DFT results

When Ca3Ir4Mg7 (C2/m, monoclinic) is calculated with r²SCAN, the distance between the nearest magnesium and iridium atoms is 2.60 angstrom and the distance between the nearest calcium and iridium atoms is 2.97 angstrom.
We ran r²SCAN on Sc3ZrAg2 (P4/mmm) and found that its distance between the nearest scandium and silver atoms is 2.95 angstrom and its distance between the nearest scandium and zirconium atoms is 3.20 angstrom.
When Ag2In2Se6Si (Cc, monoclinic) is calculated with r2SCAN+rVV10, the distance between the nearest silicon and selenium atoms is 2.25 angstrom, the distance between the nearest indium and selenium atoms is 2.61 angstrom and the distance between the nearest silver and selenium atoms is 2.64 angstrom.
When Nb2Pt3Ta (Pmma, orthorhombic) is calculated with r²SCAN, the distance between nearest niobium atoms is 2.74 angstrom, the distance between nearest platinum atoms is 2.80 angstrom and the distance between nearest tantalum atoms is 2.80 angstrom.
We ran r²SCAN on Ca5Co2N6 (C2/c, monoclinic) and found that its distance between the nearest cobalt and nitrogen atoms is 1.82 angstrom and its distance between the nearest calcium and nitrogen atoms is 2.33 angstrom.
When CuF9K3Ni2 (C2/m, monoclinic) is calculated with r2SCAN+U, the distance between the nearest copper and fluorine atoms is 1.93 angstrom, the distance between the nearest nickel and fluorine atoms is 1.96 angstrom and the distance between the nearest potassium and fluorine atoms is 2.72 angstrom.
When scheelite-type bismuth arsenate is calculated with r²SCAN, the distance between the nearest arsenic and oxygen atoms is 1.70 angstrom and the distance between the nearest bismuth and oxygen atoms is 2.42 angstrom.
We ran r2SCAN+rVV10 on AsBi2Ca2Sc2 (I4/mmm, tetragonal) and found that its distance between the nearest scandium and arsenic atoms is 2.50 angstrom, its distance between the nearest calcium and arsenic atoms is 2.84 angstrom and its distance between the nearest calcium and bismuth atoms is 3.20 angstrom.
When BiCrSnO6 (P42nm) is calculated with r2SCAN+U, the distance between the nearest chromium and oxygen atoms is 1.99 angstrom, the distance between the nearest tin and oxygen atoms is 2.05 angstrom and the distance between the nearest bismuth and oxygen atoms is 2.10 angstrom.
We ran r2SCAN+U on LaEuCuO4 (I4mm) and found that its distance between the nearest copper and oxygen atoms is 1.97 angstrom, its distance between the nearest europium and oxygen atoms is 2.32 angstrom and its distance between the nearest lanthanum and oxygen atoms is 2.35 angstrom.
We ran r²SCAN on LaMgNi2 (P63/mmc, hexagonal) and found that its distance between the nearest magnesium and nickel atoms is 2.57 angstrom and its distance between the nearest lanthanum and nickel atoms is 2.74 angstrom.
When aluminum nitride (F-43m, cubic) is calculated with r²SCAN, the distance between the nearest aluminum and nitrogen atoms is 1.89 angstrom.
When NpO8RbV2 (C2/m, monoclinic) is calculated with r2SCAN+U, the distance between the nearest vanadium and oxygen atoms is 1.61 angstrom, the distance between the nearest neptunium and oxygen atoms is 2.03 angstrom and the distance between the nearest rubidium and oxygen atoms is 3.00 angstrom.
When Ba6Br3IrS2 (C2/m, monoclinic) is calculated with r2SCAN+rVV10, the distance between the nearest barium and iridium atoms is 2.98 angstrom, the distance between the nearest barium and sulfur atoms is 3.14 angstrom and the distance between the nearest barium and bromine atoms is 3.39 angstrom.
When Al9Ca2Cu3 (C2/c, monoclinic) is calculated with r²SCAN, the distance between the nearest copper and aluminum atoms is 2.55 angstrom and the distance between the nearest calcium and aluminum atoms is 3.05 angstrom.
When Na6PuO6 (R-3) is calculated with r²SCAN, the distance between the nearest plutonium and oxygen atoms is 2.09 angstrom and the distance between the nearest sodium and oxygen atoms is 2.29 angstrom.
When TbYCF2 (P3m1) is calculated with r²SCAN, the distance between the nearest yttrium and fluorine atoms is 2.38 angstrom, the distance between the nearest terbium and fluorine atoms is 2.39 angstrom and the distance between the nearest yttrium and carbon atoms is 2.52 angstrom.
We ran r²SCAN on AsIn2Sr5 (I4/mcm, tetragonal) and found that its distance between nearest indium atoms is 2.88 angstrom, its distance between the nearest strontium and indium atoms is 3.32 angstrom and its distance between the nearest strontium and arsenic atoms is 3.49 angstrom.
We ran r²SCAN on IrYZn (P-62m, hexagonal) and found that its distance between the nearest iridium and zinc atoms is 2.62 angstrom and its distance between the nearest yttrium and iridium atoms is 2.88 angstrom.
When CsF9Pu3 (Amm2, orthorhombic) is calculated with r²SCAN, the distance between the nearest plutonium and fluorine atoms is 2.29 angstrom and the distance between the nearest cesium and fluorine atoms is 3.21 angstrom.
When C28H30N4O14S2 (P-1, triclinic) is calculated with r2SCAN+rVV10, the distance between the nearest hydrogen and oxygen atoms is 0.98 angstrom, the distance between the nearest hydrogen and nitrogen atoms is 1.03 angstrom, the distance between the nearest carbon and hydrogen atoms is 1.08 angstrom, the distance between the nearest carbon and oxygen atoms is 1.24 angstrom, the distance between the nearest carbon and nitrogen atoms is 1.33 angstrom and the distance between nearest carbon atoms is 1.36 angstrom.
We ran r²SCAN on RbZnP3O9 (R32) and found that its distance between the nearest phosphorus and oxygen atoms is 1.49 angstrom, its distance between the nearest zinc and oxygen atoms is 2.08 angstrom and its distance between the nearest rubidium and oxygen atoms is 2.98 angstrom.
We ran r2SCAN+rVV10 on AuBaGdSSe2 (Cmcm, orthorhombic) and found that its distance between the nearest gold and sulfur atoms is 2.56 angstrom, its distance between the nearest gold and selenium atoms is 2.59 angstrom, its distance between the nearest gadolinium and sulfur atoms is 2.81 angstrom and its distance between the nearest barium and sulfur atoms is 3.15 angstrom.
We ran r2SCAN+rVV10 on C36H20Fe4O12P2S2 (P-1) and found that its distance between the nearest hydrogen and carbon atoms is 1.08 angstrom, its distance between the nearest carbon and oxygen atoms is 1.15 angstrom, its distance between nearest carbon atoms is 1.39 angstrom, its distance between the nearest iron and carbon atoms is 1.75 angstrom, its distance between the nearest carbon and phosphorus atoms is 1.82 angstrom and its distance between nearest sulfur atoms is 2.13 angstrom.
We ran r²SCAN on Cu2La5Zn (I4/mcm, tetragonal) and found that its distance between nearest copper atoms is 2.90 angstrom, its distance between the nearest lanthanum and copper atoms is 3.02 angstrom and its distance between the nearest lanthanum and zinc atoms is 3.17 angstrom.
When NbNiTa (Fddd, orthorhombic) is calculated with r²SCAN, the distance between nearest nickel atoms is 2.46 angstrom, the distance between the nearest niobium and nickel atoms is 2.60 angstrom and the distance between the nearest tantalum and nickel atoms is 2.60 angstrom.
We ran r²SCAN on MnNiRuSn (F-43m, cubic) and found that its distance between the nearest manganese and nickel atoms is 2.66 angstrom, its distance between the nearest nickel and tin atoms is 2.66 angstrom and its distance between the nearest ruthenium and tin atoms is 2.66 angstrom.
We ran r²SCAN on As2Pd4SbSr (P4/mmm, tetragonal) and found that its distance between nearest arsenic atoms is 2.53 angstrom, its distance between the nearest palladium and arsenic atoms is 2.54 angstrom, its distance between the nearest palladium and antimony atoms is 2.68 angstrom and its distance between the nearest strontium and palladium atoms is 3.35 angstrom.
We ran r2SCAN+rVV10 on ScAs3S6 (P21/m) and found that its distance between the nearest arsenic and sulfur atoms is 2.25 angstrom and its distance between the nearest scandium and sulfur atoms is 2.63 angstrom.
We ran r2SCAN+rVV10 on CdCl8I2 (C2/c, monoclinic) and found that its distance between the nearest iodine and chlorine atoms is 2.40 angstrom and its distance between the nearest cadmium and chlorine atoms is 2.54 angstrom.
When CoHfTa (Fmmm, orthorhombic) is calculated with r²SCAN, the distance between nearest cobalt atoms is 2.59 angstrom, the distance between the nearest tantalum and cobalt atoms is 2.61 angstrom and the distance between the nearest hafnium and cobalt atoms is 2.66 angstrom.
When C7H8Br3N (P21/c, monoclinic) is calculated with r2SCAN+rVV10, the distance between the nearest hydrogen and nitrogen atoms is 1.05 angstrom, the distance between the nearest carbon and hydrogen atoms is 1.08 angstrom, the distance between the nearest carbon and nitrogen atoms is 1.35 angstrom, the distance between the nearest carbon and bromine atoms is 1.97 angstrom and the distance between the nearest hydrogen and bromine atoms is 2.21 angstrom.